Calculated properties

| compound | symmetry | theory | result |
|---|---|---|---|
| EuIr₂ | Fd-3m | r2SCAN | energy above the hull (EAH) 0.0 meV/atom; cohesive energy of the solid 6.06 eV/atom; density of states at the Fermi level 1.42 per eV per atom; bare electronic specific heat coefficient γ 10.05 mJ/(mol K²); mass per unit volume 16.13 g/cc; SOC-corrected formation energy -0.607 eV/atom |
| Y₄In₃Al | P4/mmm | r2SCAN | energy above the hull (EAH) 47 meV/atom; cohesive energy of the solid 3.97 eV/atom; density of states at the Fermi level 0.42 per eV per atom; bare electronic specific heat coefficient γ 8.00 mJ/(mol K²); mass per unit volume 5.87 g/cc |
| Pb₄Os₆O₁₉ | I23 | r2SCAN | energy above the hull (EAH) 2 meV/atom; cohesive energy of the solid 5.15 eV/atom; density of states at the Fermi level 0.12 per eV per atom; bare electronic specific heat coefficient γ 8.4 mJ/(mol K²); mass per unit volume 9.66 g/cc; SOC-corrected formation energy -1.175 eV/atom |
| V3Te4 | C2/m | r2SCAN | energy above the hull (EAH) 0.0 meV/atom; cohesive energy of the solid 3.89 eV/atom; density of states at the Fermi level 0.60 per eV per atom; bare electronic specific heat coefficient γ 9.94 mJ/(mol K²); mass per unit volume 6.42 g/cc; SOC-corrected formation energy -0.588 eV/atom |
| Fe₄Pt₅Cu | P4/mmm | r2SCAN | energy above the hull (EAH) 18 meV/atom; cohesive energy of the solid 5.41 eV/atom; density of states at the Fermi level 0.59 per eV per atom; bare electronic specific heat coefficient γ 13.9 mJ/(mol K²); mass per unit volume 15.17 g/cc; SOC-corrected formation energy -0.302 eV/atom |
| Ca₃Ga₃Si | C2/m | r2SCAN | energy above the hull (EAH) 99 meV/atom; cohesive energy of the solid 3.28 eV/atom; density of states at the Fermi level 0.52 per eV per atom; bare electronic specific heat coefficient γ 8.54 mJ/(mol K²); mass per unit volume 3.61 g/cc |
| InNbTe₂ | P-6m2 | r2SCAN+rVV10 | energy above the hull (EAH) 105 meV/atom; cohesive energy of the solid 3.98 eV/atom; density of states at the Fermi level 0.49 per eV per atom; bare electronic specific heat coefficient γ 4.60 mJ/(mol K²); mass per unit volume 6.74 g/cc; SOC-corrected formation energy -0.372 eV/atom |
| PdPt₂Cu₂ | Cmmm | r2SCAN | energy above the hull (EAH) 92 meV/atom; cohesive energy of the solid 4.71 eV/atom; density of states at the Fermi level 0.75 per eV per atom; bare electronic specific heat coefficient γ 8.80 mJ/(mol K²); mass per unit volume 14.76 g/cc; SOC-corrected formation energy -0.052 eV/atom |
| Sc6Pd5Bi | Immm | r2SCAN | energy above the hull (EAH) 76 meV/atom; cohesive energy of the solid 4.74 eV/atom; density of states at the Fermi level 0.51 per eV per atom; bare electronic specific heat coefficient γ 14.4 mJ/(mol K²); mass per unit volume 7.36 g/cc; SOC-corrected formation energy -0.813 eV/atom |
| Sn₃AsS₆ | P2₁/m | r2SCAN+rVV10 | energy above the hull (EAH) 130 meV/atom; cohesive energy of the solid 3.53 eV/atom; density of states at the Fermi level 0.23 per eV per atom; bare electronic specific heat coefficient γ 5.4 mJ/(mol K²); mass per unit volume 4.25 g/cc; SOC-corrected formation energy -0.333 eV/atom |
| CaYPtGa | Amm2 | r2SCAN | energy above the hull (EAH) 70 meV/atom; cohesive energy of the solid 4.56 eV/atom; density of states at the Fermi level 0.66 per eV per atom; bare electronic specific heat coefficient γ 6.24 mJ/(mol K²); mass per unit volume 6.92 g/cc; SOC-corrected formation energy -0.873 eV/atom |
| NaReNiP₂ | I-4m2 | r2SCAN | energy above the hull (EAH) 0.0 meV/atom; cohesive energy of the solid 4.51 eV/atom; density of states at the Fermi level 0.27 per eV per atom; bare electronic specific heat coefficient γ 3.15 mJ/(mol K²); mass per unit volume 6.29 g/cc; SOC-corrected formation energy -0.484 eV/atom |
| NbV₅Ru₄ | P4/mmm | r2SCAN | energy above the hull (EAH) 86 meV/atom; cohesive energy of the solid 5.77 eV/atom; density of states at the Fermi level 0.86 per eV per atom; bare electronic specific heat coefficient γ 20.2 mJ/(mol K²); mass per unit volume 9.01 g/cc |
| ZrTiNb₄ | P2/m | r2SCAN | energy above the hull (EAH) 71 meV/atom; cohesive energy of the solid 5.95 eV/atom; density of states at the Fermi level 1.30 per eV per atom; bare electronic specific heat coefficient γ 18.42 mJ/(mol K²); mass per unit volume 7.57 g/cc |
| CoAu₂Sn₄ | C2/m | r2SCAN | energy above the hull (EAH) 27 meV/atom; cohesive energy of the solid 3.57 eV/atom; density of states at the Fermi level 0.41 per eV per atom; bare electronic specific heat coefficient γ 6.72 mJ/(mol K²); mass per unit volume 10.13 g/cc; SOC-corrected formation energy -0.064 eV/atom |
| LaMg₆Zn₂ | P4/mmm | r2SCAN | energy above the hull (EAH) 4 meV/atom; cohesive energy of the solid 2.07 eV/atom; density of states at the Fermi level 0.45 per eV per atom; bare electronic specific heat coefficient γ 9.63 mJ/(mol K²); mass per unit volume 3.38 g/cc |
| Y10C3Bi4 | I4/mmm | r2SCAN+rVV10 | energy above the hull (EAH) 11 meV/atom; cohesive energy of the solid 5.28 eV/atom; density of states at the Fermi level 0.61 per eV per atom; bare electronic specific heat coefficient γ 24.3 mJ/(mol K²); mass per unit volume 6.98 g/cc; SOC-corrected formation energy -0.744 eV/atom |
| Sc₂SiSb | Cmcm | r2SCAN | energy above the hull (EAH) 96 meV/atom; cohesive energy of the solid 4.72 eV/atom; density of states at the Fermi level 0.30 per eV per atom; bare electronic specific heat coefficient γ 2.88 mJ/(mol K²); mass per unit volume 4.59 g/cc; SOC-corrected formation energy -0.900 eV/atom |
| Mg₅Sb₄ | Cmce | r2SCAN | energy above the hull (EAH) 158 meV/atom; cohesive energy of the solid 2.40 eV/atom; density of states at the Fermi level 0.21 per eV per atom; bare electronic specific heat coefficient γ 4.50 mJ/(mol K²); mass per unit volume 4.52 g/cc; SOC-corrected formation energy -0.321 eV/atom |
| La₂Ag₂Ga | C2/m | r2SCAN | energy above the hull (EAH) 64 meV/atom; cohesive energy of the solid 3.68 eV/atom; density of states at the Fermi level 0.87 per eV per atom; bare electronic specific heat coefficient γ 10.25 mJ/(mol K²); mass per unit volume 7.18 g/cc |
| PdIrTe₄ | P2/m | r2SCAN+rVV10 | energy above the hull (EAH) 1 meV/atom; cohesive energy of the solid 4.02 eV/atom; density of states at the Fermi level 0.33 per eV per atom; bare electronic specific heat coefficient γ 4.62 mJ/(mol K²); mass per unit volume 9.12 g/cc; SOC-corrected formation energy -0.339 eV/atom |
| Hf₄TiIn | C2/m | r2SCAN | energy above the hull (EAH) 75 meV/atom; cohesive energy of the solid 5.47 eV/atom; density of states at the Fermi level 0.85 per eV per atom; bare electronic specific heat coefficient γ 12.06 mJ/(mol K²); mass per unit volume 11.42 g/cc; SOC-corrected formation energy -0.056 eV/atom |
| Zr₂RhIr | Pm | r2SCAN | energy above the hull (EAH) 44 meV/atom; cohesive energy of the solid 6.89 eV/atom; density of states at the Fermi level 0.63 per eV per atom; bare electronic specific heat coefficient γ 6.00 mJ/(mol K²); mass per unit volume 10.97 g/cc; SOC-corrected formation energy -0.897 eV/atom |
| K₃Pb₂NpSe₆ | C2/m | r2SCAN+rVV10 | energy above the hull (EAH) 9 meV/atom; cohesive energy of the solid 3.73 eV/atom; density of states at the Fermi level 0.31 per eV per atom; bare electronic specific heat coefficient γ 8.6 mJ/(mol K²); mass per unit volume 5.69 g/cc; SOC-corrected formation energy -1.188 eV/atom |